Calculated properties

bismuth indium telluride Bi$_2$In$_2$Te$_5$ [P$\bar{3}$m1] by vdW-DF-cx → cell volume V (9 atoms) 287.6 Å³
Zn$_3$CdTeSe$_3$ [R3m] by PET-OMAD-S (machine-learned potential) → volume of the conventional unit cell (hexagonal axes) 603.1 Å³, number of atoms in the cell 24
rubidium tetrafluoroborate [P$\bar{4}$3m] by r2SCAN → unit cell volume (24 atoms) 383.0 Å³, volume per atom 15.96 Å³
Ga$_2$InB$_3$N$_6$ [P$\bar{6}$2m] by rev-vdW-DF2 (remark: doubtful: it relaxed to a cell whose proportions differ from the given one's by over 8%) → cell volume V (Z = 1) 161.9 Å³
KHgAs$_3$O$_6$ [R3] by MACE-MPA-0 (machine-learned potential) → cell volume (hexagonal axes) 676.1 Å³, number of formula units Z 3
NaGa$_3$ intermetallic [Fm$\bar{3}$m] by PBE+D3+SOC → volume of the conventional unit cell 308.0 Å³, number of atoms in the cell 16
TaAu2Ga [Cmmm] by HSE03 → unit cell volume 137.0 Å³, number of atoms in the cell 8
BaBiSbB2O7 [R3] by MACE-MPA-0+D3(BJ) (machine-learned potential) → volume of the unit cell (hexagonal axes) 515.3 Å³, number of formula units Z 3